First-principles data

Formula & Symmetry & Functional & Result \\
\hline
hexagonal Ta-Co compound TaCo$_{3}$ & P6$_{3}$/mmc, No. 194 & EAM (force field) & conventional cell volume 97.82 Å³; number of atoms in the cell 8; volume per atom 12.23 Å³ \\
Mg3ZnZr4Bi4 & I4mm & PET-OMat-S (machine-learned potential) & cell volume 593.1 Å³; number of formula units Z 2 \\